First-principles data

V2O5 (vanadium(V) oxide) (Fdd2), holes by HSE06 + SOC (remark: The holes are so heavy that they may hop rather than move in bands, which the calculation assumes) => highest power factor over relaxation time (300 K) 11 ×10¹⁰ W/(m K² s), highest power factor over relaxation time (600 K) 12 ×10¹⁰ W/(m K² s), highest power factor over relaxation time (900 K) 12 ×10¹⁰ W/(m K² s)
C6H12Cl2GeSe2 (Cmc21), conduction electrons by r²SCAN + SOC => highest power factor over relaxation time (300 K) 12 ×10¹⁰ W/(m K² s), highest power factor over relaxation time (600 K) 22 ×10¹⁰ W/(m K² s), highest power factor over relaxation time (900 K) 28 ×10¹⁰ W/(m K² s)